First-principles data

Compound; Space group; Theory; Remark; Magnetic moment [μB/formula unit]
SrAu2S2; #141; r2SCAN; -; 0.00
CrU2S6; #14; r2SCAN; -; 6.00
Ti7MoN8; #215; r2SCAN; -; 0.00
LiVPO5; #39; revTPSS; another spin order may be lower; 1.00
Tb6Co2Ga; #71; r2SCAN; 4f moments left out; 0.00
Y2MnCuSi4; #38; r2SCAN; another spin order may be lower; 2.57
Pd2SnTe; #187; r2SCAN+rVV10; -; 0.00
KSrNbTcO6; F-43m; r2SCAN; -; 0.00
Cs3Na2I5; #71; r2SCAN+rVV10; -; 0.00
LuTe3; #14; r2SCAN+rVV10; -; 0.00
Rb3GdV2O8; #164; PBE; -; 0.00
Cs2ScBr5; Cmcm; r2SCAN+rVV10; -; 0.00
Er2Ni21B6; #225; r2SCAN; 4f moments left out; 1.00
Ra2TiO4; #14; r2SCAN; -; 0.00
Rh4Co; #87; r2SCAN+rVV10; another spin order may be lower; 3.56
W4Ge3; #194; r2SCAN; -; 0.00
Li2Sr3B26; Cmmm; r2SCAN; -; 0.00
NiMo6S8; #2; r2SCAN; -; 0.00
Co3Pt2Fe3; R-3m; PBEsol; -; 14.46
Al3AsS3; #156; r2SCAN+rVV10; -; 0.00
CaCu5-type YFe5; P6/mmm; r2SCAN; -; 12.13
Ti3RuCd2; #123; PBEsol; another spin order may be lower; 0.53
Ni6AuZnN2; Fm-3m; r2SCAN; -; 0.46
antifluorite K2ReCl6; -; PBE; -; 0.00